Simulation summary

Rb4RhAuC4 [#164]; MACE-MPA-0 (machine-learned potential); unit cell volume 266.7 Å³; number of atoms in the cell 10
Sr2IrTaO6 [Fm-3m]; DFT-r2SCAN; unit cell volume 508.4 Å³; number of atoms in the cell 40
BaPtSe6 [#2]; DFT-HSE06; unit cell volume 276.6 Å³; number of atoms in the cell 8; volume per atom 34.57 Å³
YIr2P2 [#129]; DFT-PBEsol; unit cell volume (Z = 2) 157.7 Å³
ice XI (dihydrogen monoxide); rev-vdW-DF2; unit cell volume (24 atoms) 233.1 Å³; volume per atom 9.713 Å³
TiMoC2 [#141]; DFT-r2SCAN; unit cell volume (Z = 4) 162.4 Å³; volume per atom 10.15 Å³
Rh2SbTe6 [#31]; r2SCAN+rVV10; unit cell volume 484.2 Å³; number of formula units Z 2; volume per atom 26.90 Å³
HfSn3O8 [P-4m2]; DFT-PBEsol; unit cell volume 135.5 Å³; number of atoms in the cell 12
ZnSnN2 (zinc tin nitride) [#187]; PBE+D3(BJ); unit cell volume 59.55 Å³; number of atoms in the cell 4
CsNaPb2Br6 [P4/mmm]; PET-OMat-S+D3(BJ) (machine-learned potential); unit cell volume (10 atoms) 423.7 Å³
ordered Hg0.5Mg0.5Se [#160]; DFT-PBEsol; unit cell volume (hexagonal axes, 12 atoms) 330.5 Å³
Mg3Sb4S9 [#12]; r2SCAN+rVV10; unit cell volume (Z = 2) 700.8 Å³; volume per atom 21.90 Å³